DFT results

Crystal  Symmetry  Theory  Result
Fe3Ir  Pm-3n, cubic  HSE06 hybrid DFT  unit cell volume 106.2 Å³; number of atoms in the cell 8
IrNi7Si4  P-3m1, trigonal  revPBE  cell volume V (12 atoms) 139.4 Å³
V2O5  Fdd2, orthorhombic  GGA-PBEsol  cell volume V 1174 Å³; number of atoms in the cell 56; volume per atom 20.96 Å³
Y3HfCu2  P4/mmm, tetragonal  GGA-PBEsol  cell volume V (Z = 1) 131.1 Å³
Cs2PbSe2  C2/c, monoclinic  GGA-PBE  volume of the conventional unit cell 901.0 Å³; number of formula units Z 4
MgZn4S4Se  R3m, rhombohedral  DFT-LDA  unit cell volume (hexagonal axes) 598.3 Å³; number of formula units Z 3
Sc3Pt2Ga  P4/mmm, tetragonal  r2SCAN meta-GGA  cell volume V 108.0 Å³; number of formula units Z 1
YbPb  P4/mmm, tetragonal  PET-OMat-S (machine-learned potential)  cell volume 54.94 Å³; number of formula units Z 1